Simulation summary

PBEsol predicts that BiNbO6Sr2 (I4/m) has a volume of the unit cell of 292.2 Å³ and a number of formula units Z of 2.